DFT results

According to r2SCAN+rVV10, the (001) surface of Ca2LaZn (I4/mmm) has a surface energy per unit area of 0.62 J/m².

At the r2SCAN+rVV10 level, the (10-11) surface plane of rhombohedral Fe(OH)F (R3m) (remark: may be polar) shows a surface energy per unit area of 0.74 J/m².

According to r²SCAN, the (1 1 0) surface plane of cubic Dy4CoCd (F-43m) (nonmagnetic calculation) has a surface energy per unit area of 1.21 J/m².

At the r²SCAN level, the (0 0 1) surface plane of FeB-type zirconium monogermanide shows a surface energy per unit area of 1.41 J/m².

According to LDA, the (0 0 1) surface plane of orthorhombic ZrCoSi (Pnma) (film thickness 7.0 Å) (remark: doubtful: it includes the strain energy of another functional's geometry) has a surface energy per unit area of 2.88 J/m².

At the r²SCAN level, the (2 3 0) surface plane of orthorhombic MgGa2SiN4 (Pmn2_1) shows a surface energy per unit area of 1.91 J/m².

At the r2SCAN+rVV10 level, the (1 0 0) surface plane of pyrite-type CdS2 shows a surface energy per unit area of 0.49 J/m².

According to r²SCAN, the (1 1 0) surface plane of tetragonal Hf5As4 (I4/m) has a surface energy per unit area of 0.77 J/m².

At the HSE level, the (0 0 1) surface plane of triclinic Ni8SnAs2 (P-1) (film thickness 18.0 Å) (remark: doubtful: it includes the strain energy of another functional's geometry) shows a surface energy per unit area of 1.68 J/m².

According to HSE, the (0001) surface plane of trigonal In2Te (P-3m1) (film thickness 16.6 Å) (remark: doubtful: it includes the strain energy of another functional's geometry) has a surface energy per unit area of 0.24 J/m².

At the r2SCAN+rVV10 level, the (1 0 0) surface plane of cubic Cs2RbYBr6 (Fm-3m) (remark: perhaps lowered by a distortion) shows a surface energy per unit area of 0.20 J/m².

At the r²SCAN level, the (1 1 4) surface plane of tetragonal BaSr15 (P4/mmm) (top layer BaSr15, then BaSr15) shows a surface energy per unit area of 0.32 J/m².